Computed values

Within r²SCAN+rVV10, chalcopyrite CuGaTe2 (space group I-42d, no. 122) (at T = 600 K) is found to have a median phonon mean free path for heat conduction of 89 nm, a median velocity of the phonons responsible for heat conduction of 2.1 km/s and a κ-weighted median phonon relaxation time of 42 ps.

Within r²SCAN+U, tetragonal LaUO2Cl2 (space group P4mm, no. 99) (at T = 300 K) is found to have a median phonon mean free path for heat conduction of 8.9 nm, a median velocity of the phonons responsible for heat conduction of 2.2 km/s and a κ-weighted median phonon relaxation time of 4.8 ps.

La4N2S3 (space group C2/c) (at 600 K) was studied in r²SCAN, where its median phonon mean free path for heat conduction equals 12 nm, its median velocity of the phonons responsible for heat conduction equals 2.6 km/s and its κ-weighted median phonon relaxation time equals 3.9 ps.

Within r²SCAN, trigonal InSiO3 (space group P-31m, no. 162) (at T = 300 K) is found to have a median phonon mean free path for heat conduction of 300 nm, a median velocity of the phonons responsible for heat conduction of 3.7 km/s and a κ-weighted median phonon relaxation time of 59 ps.

diaspore (AlO(OH)) (space group Pnma, no. 62) (at T = 600 K) was studied in r²SCAN, where its median phonon mean free path for heat conduction equals 9.0 nm, its median velocity of the phonons responsible for heat conduction equals 5.1 km/s and its κ-weighted median phonon relaxation time equals 1.7 ps.

triclinic BaFe2(PO4)2 (space group P1, no. 1) (at T = 600 K) was studied in r²SCAN+U, where its median phonon mean free path for heat conduction equals 4.9 nm, its median velocity of the phonons responsible for heat conduction equals 2.6 km/s and its κ-weighted median phonon relaxation time equals 2.0 ps.

orthorhombic ZnFeAlO4 (space group Imma, no. 74) (at T = 600 K) was studied in r²SCAN+U, where its median phonon mean free path for heat conduction equals 53 nm, its median velocity of the phonons responsible for heat conduction equals 4.1 km/s and its κ-weighted median phonon relaxation time equals 11 ps.

Ba5Te4Se (space group Immm) (at 300 K) was studied in r²SCAN+rVV10, where its median phonon mean free path for heat conduction equals 28 nm, its median velocity of the phonons responsible for heat conduction equals 1.5 km/s and its κ-weighted median phonon relaxation time equals 15 ps.

Within r²SCAN+rVV10, orthorhombic SrCaZnSbP (space group Cmc21, no. 36) (at T = 600 K) is found to have a median phonon mean free path for heat conduction of 11 nm, a median velocity of the phonons responsible for heat conduction of 2.3 km/s and a κ-weighted median phonon relaxation time of 4.9 ps.

Within r²SCAN, orthorhombic Dy2HfS5 (space group Pnma, no. 62) (at T = 600 K) is found to have a median phonon mean free path for heat conduction of 20 nm, a median velocity of the phonons responsible for heat conduction of 2.4 km/s and a κ-weighted median phonon relaxation time of 7.9 ps.

Within r²SCAN+rVV10, tetragonal AgAl5Se8 (space group P-42m, no. 111) (at T = 300 K) is found to have a median phonon mean free path for heat conduction of 23 nm, a median velocity of the phonons responsible for heat conduction of 1.7 km/s and a κ-weighted median phonon relaxation time of 12 ps.

Within r²SCAN, monoclinic SrCaCuO3 (space group C2/m, no. 12) (at T = 600 K) is found to have a median phonon mean free path for heat conduction of 11 nm, a median velocity of the phonons responsible for heat conduction of 3.4 km/s and a κ-weighted median phonon relaxation time of 3.2 ps.

tetragonal MnZr(AsO4)2 (space group I-4m2, no. 119) (at T = 300 K) was studied in r²SCAN+U, where its median phonon mean free path for heat conduction equals 25 nm, its median velocity of the phonons responsible for heat conduction equals 3.3 km/s and its κ-weighted median phonon relaxation time equals 6.4 ps.

triclinic PdCrF6 (space group P-1, no. 2) (at T = 300 K) was studied in r²SCAN+U, where its median phonon mean free path for heat conduction equals 26 nm, its median velocity of the phonons responsible for heat conduction equals 3.2 km/s and its κ-weighted median phonon relaxation time equals 7.5 ps.

Within r²SCAN, orthorhombic La2WN4 (space group Fddd, no. 70) (at T = 600 K) is found to have a median phonon mean free path for heat conduction of 16 nm, a median velocity of the phonons responsible for heat conduction of 2.5 km/s and a κ-weighted median phonon relaxation time of 5.9 ps.

Sm3MnAlS7 (space group P63) (at 600 K) was studied in r²SCAN, where its median phonon mean free path for heat conduction equals 23 nm, its median velocity of the phonons responsible for heat conduction equals 2.5 km/s and its κ-weighted median phonon relaxation time equals 7.1 ps.

Within r²SCAN+U, monoclinic Mg2Ta2VO8 (space group C2/c, no. 15) (at T = 300 K) is found to have a median phonon mean free path for heat conduction of 50 nm, a median velocity of the phonons responsible for heat conduction of 2.8 km/s and a κ-weighted median phonon relaxation time of 17 ps.

Within r²SCAN+rVV10, orthorhombic Ba3OTe2 (space group Pnma, no. 62) (at T = 600 K) is found to have a median phonon mean free path for heat conduction of 8.3 nm, a median velocity of the phonons responsible for heat conduction of 1.5 km/s and a κ-weighted median phonon relaxation time of 5.4 ps.

Within r²SCAN, tetragonal SrGe2P2 (space group P42mc, no. 105) (at T = 300 K) is found to have a median phonon mean free path for heat conduction of 34 nm, a median velocity of the phonons responsible for heat conduction of 2.9 km/s and a κ-weighted median phonon relaxation time of 8.9 ps.

Within r²SCAN, orthorhombic MgSe2 (space group Pnnm, no. 58) (at T = 300 K) is found to have a median phonon mean free path for heat conduction of 28 nm, a median velocity of the phonons responsible for heat conduction of 2.3 km/s and a κ-weighted median phonon relaxation time of 14 ps.

Within r²SCAN+U, orthorhombic FeOF (space group Pmn21, no. 31) (at T = 300 K) is found to have a median phonon mean free path for heat conduction of 10 nm, a median velocity of the phonons responsible for heat conduction of 3.4 km/s and a κ-weighted median phonon relaxation time of 3.1 ps.

Within r²SCAN, La2N2S (space group C2/c) (at 300 K) is found to have a median phonon mean free path for heat conduction of 30 nm, a median velocity of the phonons responsible for heat conduction of 2.7 km/s and a κ-weighted median phonon relaxation time of 10 ps.

β-HfNBr (at T = 600 K) was studied in r²SCAN+rVV10, where its median phonon mean free path for heat conduction equals 18 nm, its median velocity of the phonons responsible for heat conduction equals 2.4 km/s and its κ-weighted median phonon relaxation time equals 6.8 ps.

orthorhombic MgSb (space group Pbca, no. 61) (at T = 300 K) was studied in r²SCAN+rVV10, where its median phonon mean free path for heat conduction equals 65 nm, its median velocity of the phonons responsible for heat conduction equals 1.8 km/s and its κ-weighted median phonon relaxation time equals 33 ps.